crystal & space group & functional & net spin moment [μ_B/atom] \\
\hline
Rh₃S₄ & Fd3̄m & r²SCAN & 0.00 \\
SiAs4Se8 & C222 & r2SCAN+rVV10 & 0.00 \\